Simulation summary

crystal; symmetry; theory; result
Sc3Co8Ge; No. 160; DFT (r2SCAN); "cell volume V (hexagonal axes) 481.7 Å³; number of atoms in the cell 36; volume per atom 13.38 Å³"
SrCaAsN; No. 63; DFT (r2SCAN); "cell volume V (16 atoms) 348.2 Å³; volume per atom 21.76 Å³"